Computed values

[HSE06 hybrid DFT] AgTiWO6 (C2/c): calculated energy gap = 1.8 eV
[HSE06 hybrid DFT] Tl3Mg2SbS6 (C2/m): calculated minimum vertical gap between the valence and conduction bands = 0.62 eV, calculated band gap in the presence of spin-orbit coupling = 0.52 eV, calculated lowest direct energy gap with spin–orbit effects = 0.58 eV
[a dielectric-dependent hybrid with spin–orbit coupling] BaHf0.25Ti0.75O3/lanthanum scandate interface, strained to LaScO3 (001) (remark: this method failed a lab check: barrier for electrons): conduction band offset (LaScO3 relative to BaHf0.25Ti0.75O3) = 2.584 eV
[r2SCAN meta-GGA] La2PdIn2 (C2/m): V/N = 29 Å³/atom
[r2SCAN meta-GGA] NiCu3Ga2 (P-3m1): formation enthalpy = 0.1 eV/atom
[r²SCAN+U] NaFe(PO4)F (C2/c): mh at 8° to the (100) plane normal = 1.6 mₑ, hole effective mass along the b axis = 2.5 mₑ, hole effective mass mh* at 8° from [001] = 3.9 mₑ
[r²SCAN+rVV10] Ag3BiTe4 (C2/m): DOS at the Fermi level (SOC included) = 0.39 per eV per atom
[r2SCAN meta-GGA] ScHfFeIr (F-43m): number of electrons in occupied 5d states per Ir atom = 8.0, occupied Ir 5d band center relative to the Fermi level = -3.35 eV
[r²SCAN+rVV10] Ba2CaAl2P4 (C2/m): electron density-of-states effective mass = 0.48 mₑ, 300 K effective density of conduction-band states NC = 8.4e+18 per cm³, splitting between the lowest and second-lowest conduction bands = 1.13 eV, effective hole mass = 0.84 mₑ, hole DOS mass mdh = 1.6 mₑ, effective density of states for holes at T = 300 K = 5.3e+19 per cm³
[r²SCAN+rVV10] a-SiOxNy (O:N = 24:76) (remark: a learned potential made the glass; this method failed its lab check; its conductivities tend to be low): Allen-Feldman thermal conductivity at 600 K = 1.72 W m⁻¹ K⁻¹
[r2SCAN meta-GGA] Cu3Nb2O8 (P-1), (010) slab, 4.8 Å film (remark: not the ground state): maximum atom-resolved spin moment = 0.671 μB
[r2SCAN meta-GGA] NaGdO2 (I41/amd): ⟨μ_spin(Gd)⟩ including induced moments = 7 μB
[DD-RSH-CAM] CaMg2As2O8 (P-3), on the lattice of CaMg2P2O8: calculated minimum direct band gap = 8.847 eV
[r²SCAN+rVV10 shifted to the HSE06 gap] C13H19ClGeN2 (P-1): direct absorption onset at α = 1 μm⁻¹ = 2.87 eV, calculated optical absorption onset relative to Eg = 0.01 eV, direct absorption onset at α = 10 μm⁻¹ = 2.93 eV, α_dir(589 nm) = 0.00 per μm, theoretical maximum power conversion efficiency of a 0.5 μm thick solar cell from direct absorption = 6.1 %
[revTPSS] Fe6CoSi (P4/mmm): formation enthalpy = -0.2 eV/atom
[r²SCAN shifted to the HSE06 gap] SrWON2 (Pmc21): long-wavelength refractive index = 2.90, ε_inf = 8.40, RI at 589 nm = 3.40, Δn (long-wavelength limit) = 0.707, birefringence (λ = 589 nm) = 1.343, direct absorption onset at α = 1 μm⁻¹ = 2.19 eV